Simulation summary

r2SCAN+rVV10 run on BiSbTe3 in P2_1/m finished: energy above hull = 40 meV/atom, cohesive energy = 2.73 eV/atom, density = 6.68 g/cm³, formation energy with spin-orbit coupling = -0.117 eV/atom
r2SCAN+U run on Ca2NiTa2O8 in C2/c finished: energy above hull = 123 meV/atom, density = 6.66 g/cm³, formation energy with spin-orbit coupling = -2.959 eV/atom
r2SCAN run on HgBeSe2 in I-42d finished: energy above hull = 30 meV/atom, cohesive energy = 2.90 eV/atom, density = 6.82 g/cm³, formation energy with spin-orbit coupling = -0.578 eV/atom
r2SCAN run on LaTa3O9 in Pnma finished: energy above hull = 0.0 meV/atom, cohesive energy = 7.42 eV/atom, density = 8.65 g/cm³, formation energy with spin-orbit coupling = -3.307 eV/atom
r2SCAN+rVV10 run on RaSe2 in C2/c finished: energy above hull = 14 meV/atom, cohesive energy = 3.91 eV/atom, density = 5.99 g/cm³, formation energy with spin-orbit coupling = -1.546 eV/atom
r2SCAN+rVV10 run on YHIBr in R3m finished: energy above hull = 7 meV/atom, cohesive energy = 3.97 eV/atom, density = 5.06 g/cm³, formation energy with spin-orbit coupling = -1.561 eV/atom
r2SCAN+rVV10 run on C8H12N2O4S2Zn in P2_1 finished: energy above hull = 191 meV/atom, cohesive energy = 4.49 eV/atom, density = 2.00 g/cm³
r2SCAN run on Y2ScZnC in P4/mmm finished: energy above hull = 39 meV/atom, cohesive energy = 4.68 eV/atom, density = 4.63 g/cm³